orthorhombic CClN [Pmmn, no. 59] was studied in SevenNet-l3i5+D3(BJ) (machine-learned potential) (remark: doubtful: it relaxed to a cell whose proportions differ from the given one's by over 8%), where its conventional cell volume equals 113.4 Å³ and its number of atoms in the cell equals 6.